Simulation summary

At the r2SCAN+rVV10 level, rhombohedral InGeSe (R-3m) shows a conventional cell volume (hexagonal axes) of 490.9 Å³ and a number of atoms in the cell of 18.
According to PBE, matlockite-type SrFCl (P4/nmm) has a conventional cell volume of 120.8 Å³ and a number of atoms in the cell of 6.
At the HSE06 level, tetragonal Co2YSiP (I4mm) shows a conventional cell volume (Z = 2) of 141.0 Å³.
At the r2SCAN+U level, triclinic ZrPd2CoO6 (P1) shows a conventional cell volume of 452.0 Å³, a number of formula units Z of 4 and a volume per atom of 11.30 Å³.
At the PET-OMat-S (machine-learned potential) level, MgLa2Ge2 (P4/mbm) shows a conventional cell volume of 261.9 Å³, a number of atoms in the cell of 10 and a volume per atom of 26.19 Å³.
According to SevenNet-0 (machine-learned potential), tetragonal SnBaO2S (P4/mmm) has a conventional cell volume of 91.98 Å³ and a number of formula units Z of 1.
According to PBE, monoclinic Ru2O3 (C2/c) has a conventional cell volume of 212.3 Å³ and a number of formula units Z of 4.
According to r2SCAN+rVV10, monoclinic Pb3CN2S2 (C2/m) has a conventional cell volume (Z = 4) of 663.4 Å³ and a volume per atom of 20.73 Å³.
At the LDA level, Te-I shows a conventional cell volume (3 atoms) of 96.29 Å³ and a volume per atom of 32.10 Å³.
According to PBEsol, tetragonal AlZnZr2 (I4/mmm) has a conventional cell volume (Z = 2) of 146.1 Å³.
At the r2SCAN level, Pt6CuSn (Fm-3m) shows a conventional cell volume of 493.1 Å³ and a number of atoms in the cell of 32.
According to r2SCAN, hexagonal NbZrBaSe5 (P-6) has a conventional cell volume of 234.4 Å³ and a number of formula units Z of 1.
According to r2SCAN, tetragonal TaI4 (P4/mcc) has a conventional cell volume (Z = 2) of 457.0 Å³ and a volume per atom of 45.70 Å³.
At the PET-MAD-S 1.6 (machine-learned potential) level, orthorhombic TaTiCSi (Pmm2) shows a conventional cell volume of 110.8 Å³ and a number of atoms in the cell of 8.
At the r2SCAN level, CsCl-type AuCs shows a conventional cell volume of 78.34 Å³ and a number of atoms in the cell of 2.
At the r2SCAN level, Na3HgF6 (R3) shows a conventional cell volume (hexagonal axes) of 427.9 Å³ and a number of formula units Z of 3.
According to MACE-MPA-0 (machine-learned potential), orthorhombic SnTiPbSrO6 (Pmmm) has a conventional cell volume (10 atoms) of 131.2 Å³.
According to PET-OMat-S (machine-learned potential), Na7LiTe4 (P-43m) has a conventional cell volume of 380.7 Å³, a number of formula units Z of 1 and a volume per atom of 31.72 Å³.
At the PBEsol level, tetragonal Rh12ZrHfTi2 (I4/mmm) shows a conventional cell volume of 457.6 Å³ and a number of formula units Z of 2.
At the r2SCAN level, BaPb2F6 (P-3m1) shows a conventional cell volume (Z = 1) of 163.1 Å³ and a volume per atom of 18.12 Å³.
According to SevenNet-l3i5 (machine-learned potential), tetragonal RhIr3 (I4/mmm) has a conventional cell volume of 115.8 Å³, a number of formula units Z of 2 and a volume per atom of 14.48 Å³.
At the r2SCAN+rVV10 level, monoclinic B2SeS2 (P21/m) shows a conventional cell volume of 445.0 Å³, a number of formula units Z of 4 and a volume per atom of 22.25 Å³.
According to PBEsol+D3, trigonal MgKAsCl6 (P312) has a conventional cell volume of 236.0 Å³, a number of atoms in the cell of 9 and a volume per atom of 26.23 Å³.
At the PET-MAD-S 1.6 (machine-learned potential) level, orthorhombic AgYLiP2 (Pmmm) (remark: doubtful: it relaxed to a cell whose proportions differ from the given one's by over 8%) shows a conventional cell volume of 87.89 Å³, a number of atoms in the cell of 5 and a volume per atom of 17.58 Å³.
According to PBEsol, tetragonal RuLa5Te4 (I4/m) has a conventional cell volume of 633.2 Å³, a number of formula units Z of 2 and a volume per atom of 31.66 Å³.
At the PBE level, BeAl2Si2 (I-42d) shows a conventional cell volume of 373.6 Å³ and a number of formula units Z of 4.
According to r2SCAN50, monoclinic Al2Cu2SSe3 (C2) has a conventional cell volume of 333.7 Å³ and a number of atoms in the cell of 16.
According to r2SCAN, monoclinic Ba4Ge3O10 (P2/c) has a conventional cell volume of 569.5 Å³ and a number of formula units Z of 2.
According to r2SCAN, tetragonal CdKAs (P4/nmm) has a conventional cell volume (6 atoms) of 165.2 Å³ and a volume per atom of 27.53 Å³.
According to r2SCAN, tetragonal CdMgGe2As4 (I-4) has a conventional cell volume of 398.9 Å³, a number of formula units Z of 2 and a volume per atom of 24.93 Å³.
According to bond-order (force field), rhombohedral Cd2SeTe (R3m) has a conventional cell volume (hexagonal axes) of 736.2 Å³ and a number of formula units Z of 6.
At the r2SCANh level, Na2MoO4 (Fd-3m) shows a conventional cell volume of 739.2 Å³ and a number of formula units Z of 8.